Calculated properties

## BTe₂Ti₄ in No. 87
r2SCAN results
elastic constant (C11): 146 GPa
elastic constant (C12): 39.3 GPa
elastic constant (C13): 42.4 GPa
elastic constant (C33): 195 GPa
elastic constant (C44): 44.8 GPa
elastic constant (C66): 53.6 GPa

## AlBa₂NbO₆ in No. 225, under biaxial strain of -1% in the (111) plane
HSE06+BSE results
binding energy of the lowest direct exciton: 0.753 eV
refractive index at 589 nm with excitons: 2.252

## Ag₃Bi₈S₁₃ in No. 12
r²SCAN+rVV10 results
band centre from the Fermi level (filled shells, S 3p): -4.06 eV

## NaTe in No. 12
r2SCAN results
calculated smallest direct gap: 0.815 eV

## Cd₄Hf₃O₁₂Sn in No. 2, +1.5% uniaxial strain parallel to [001]
r2SCAN results
onset of strong absorption (10 per μm): 4.177 eV
reflectance at 589 nm: 13.68 %
refractive index at 589 nm: 2.174
extinction coefficient at 589 nm: 0.000
refractive index at 193 nm: 2.572
extinction coefficient at 193 nm: 1.063

## AlAs₂CuK₂ in No. 72
r²SCAN+rVV10 results
calculated band gap: 1.00 eV

## Al₂NiO₆Si (112̄6) surface in No. 146
r2SCAN results
remark: may be polar
surface energy: 1.88 J/m2

## KMnP2Se7 in P1
r²SCAN+rVV10 results
states at the Fermi level: 0.094 per eV per atom